Simulation summary

Compound; Space group; Functional; Result
LaYAl4; F-43m; DFT (LDA); "conventional cell volume (24 atoms) 488.7 Å³; volume per atom 20.36 Å³"
Mo2Co; I4/mcm, No. 140; DFT-PBEsol; volume of the conventional unit cell (Z = 4) 163.2 Å³
GaAl2P3; P3m1, No. 156; DFT (LDA); "unit cell volume 119.5 Å³; number of atoms in the cell 6; volume per atom 19.91 Å³"
MoCo4Ga3; P4/mmm, No. 123; WC; unit-cell volume (Z = 1) 95.05 Å³
Ca5Al2P6; Pbam, No. 55; DFT (r2SCAN); "unit cell volume 571.0 Å³; number of atoms in the cell 26"
MgZn2Te3; P3m1, No. 156; DFT-PBEsol; unit-cell volume (12 atoms) 356.2 Å³
SrSnO3; Cmcm, No. 63; DFT (r2SCAN); "unit cell volume 264.7 Å³; number of atoms in the cell 20; volume per atom 13.24 Å³"
CdAsS2Br; C2/m; AM05; "volume of the unit cell 470.0 Å³; number of formula units Z 4"